First-principles data

## SiSn (P3m1, No. 156)
PBE results
unit cell volume: 166.9 Å³
number of atoms in the cell: 6

## AlWRuC (P6̄m2, No. 187)
r2SCAN results
volume of the conventional unit cell: 97.72 Å³
number of atoms in the cell: 8

## LaAu₄In₃ (P4/mmm, No. 123)
HSE06 results
volume of the unit cell: 189.9 Å³
number of formula units Z: 1
volume per atom: 23.73 Å³

## NaLuS₂ (R3̄m, No. 166)
PET-MAD-S 1.6+D3(BJ) (machine-learned potential) results
cell volume V (hexagonal axes): 252.6 Å³
number of atoms in the cell: 12